With PET-OMat-S (machine-learned potential), we obtain for CdSnS<sub>2</sub> in P-3m1 a unit cell volume (Z = 1) of 92.95 Å³.

With GGA-PBEsol, we obtain for Co<sub>2</sub>Ir<sub>2</sub>Ru<sub>3</sub> in R-3m a unit cell volume (hexagonal axes) of 270.1 Å³, a number of formula units Z of 3 and a volume per atom of 12.86 Å³.

With r²SCAN+U, we obtain for NiSr<sub>3</sub>O<sub>4</sub> in Pmmm a cell volume V of 119.1 Å³ and a number of atoms in the cell of 8.

Calculations on TaTiGaO<sub>6</sub> in P4<sub>2</sub>nm with MACE-MPA-0+D3(BJ) (machine-learned potential) yield a cell volume (18 atoms) of 195.3 Å³ and a volume per atom of 10.85 Å³.

With r2SCAN meta-GGA, we obtain for Zn<sub>4</sub>PdSc in F-43m a volume of the unit cell of 359.3 Å³ and a number of formula units Z of 4.

Calculations on rubidium iron molybdate (RbFeMo<sub>2</sub>O<sub>8</sub>) in P-3m1 with r²SCAN+U yield a unit cell volume (12 atoms) of 210.8 Å³.

Calculations on Pb2W5O15 in P4/mbm with r2SCAN meta-GGA yield a unit cell volume (Z = 2) of 583.0 Å³.

With MS0, we obtain for Cd4SSe3 in P-43m a unit cell volume of 224.7 Å³ and a number of formula units Z of 1.

With r2SCAN meta-GGA, we obtain for Mg4NiIn in Immm a volume of the unit cell (24 atoms) of 483.6 Å³.

Calculations on TiMnNiO<sub>4</sub> in Imma with GGA-PBEsol yield a unit cell volume of 294.0 Å³ and a number of atoms in the cell of 28.

Calculations on La2TbAl6 in P6/mmm with r2SCAN meta-GGA yield a unit cell volume (Z = 1) of 210.0 Å³.

Calculations on SnCu<sub>5</sub> in C2/m with GGA-PBEsol yield a volume of the conventional unit cell (12 atoms) of 156.0 Å³ and a volume per atom of 13.00 Å³.

With r²SCAN+U, we obtain for UAgF<sub>6</sub> in P4<sub>2</sub>/mcm a cell volume V of 240.5 Å³ and a number of atoms in the cell of 16.

Calculations on LaFe4Al8 in I4/mmm with r2SCAN meta-GGA yield a unit cell volume of 397.3 Å³ and a number of atoms in the cell of 26.

Calculations on AlTiAsO6 in P321 with r2SCAN meta-GGA yield a unit-cell volume of 254.3 Å³, a number of formula units Z of 3 and a volume per atom of 9.420 Å³.

With PET-MAD-S 1.6 (machine-learned potential), we obtain for monoclinic trinickel tetraselenide a volume of the conventional unit cell (14 atoms) of 233.2 Å³ and a volume per atom of 16.66 Å³.

With SevenNet-0 (machine-learned potential), we obtain for ZnAu<sub>2</sub>LaSi<sub>2</sub> in P-3m1 a unit-cell volume (6 atoms) of 116.2 Å³.

Calculations on CuSrSb in P6<sub>3</sub>/mmc with MACE-MPA-0 (machine-learned potential) yield a cell volume V (Z = 2) of 158.1 Å³.

Calculations on CsNa2P in R3m with GGA-PBEsol yield a unit cell volume (hexagonal axes) of 407.4 Å³, a number of formula units Z of 3 and a volume per atom of 33.95 Å³.

Calculations on Pt<sub>3</sub>Re in P6<sub>3</sub>/mmc with HSE06 hybrid DFT yield a conventional cell volume of 119.3 Å³ and a number of formula units Z of 2.

Calculations on MnGeO4 in Cmmm with r²SCAN+U yield a unit cell volume (Z = 2) of 111.6 Å³.

With r²SCAN+U, we obtain for Co(SO4)2 in P1 a unit cell volume of 445.2 Å³ and a number of atoms in the cell of 33.

With DFT-LDA, we obtain for ordered Sn<sub>0.5</sub>Ge<sub>0.5</sub>O in P2<sub>1</sub> a unit cell volume (8 atoms) of 123.4 Å³.

Calculations on Fe7Pt4Ni3 in Pm with GGA-PBEsol yield a cell volume V of 172.7 Å³, a number of formula units Z of 1 and a volume per atom of 12.34 Å³.

Calculations on BiCuCl<sub>4</sub> in C2/m with PBE+D4 yield a volume of the conventional unit cell of 306.1 Å³, a number of atoms in the cell of 12 and a volume per atom of 25.50 Å³.

With r2SCAN meta-GGA, we obtain for wurtsalt ZnZrN2 in P3m1 a volume of the unit cell of 49.12 Å³ and a number of formula units Z of 1.

Calculations on MnFe3 in P4/mmm with GGA-PBE yield a conventional cell volume of 45.04 Å³ and a number of atoms in the cell of 4.

Calculations on Ag<sub>2</sub>Pt<sub>3</sub>Mg in P-3m1 with WC yield a volume of the conventional unit cell of 95.11 Å³ and a number of atoms in the cell of 6.

Calculations on Al<sub>2</sub>Ga<sub>2</sub>Lu in I4/mmm with SevenNet-l3i5 (machine-learned potential) yield a cell volume V of 188.6 Å³ and a number of atoms in the cell of 10.

Calculations on dimagnesium titanate (Mg<sub>2</sub>TiO<sub>4</sub>) in Imma with HSE06 hybrid DFT yield a volume of the conventional unit cell of 598.1 Å³ and a number of atoms in the cell of 56.

With PET-OMAD-S+D3(BJ) (machine-learned potential), we obtain for ordered Rb<sub>0.5</sub>Li<sub>0.5</sub>Se in P6<sub>3</sub>/mmc a cell volume of 207.2 Å³, a number of atoms in the cell of 8 and a volume per atom of 25.90 Å³.

With GGA-PBE, we obtain for PtBaK in Cmcm a cell volume of 504.6 Å³, a number of formula units Z of 4 and a volume per atom of 42.05 Å³.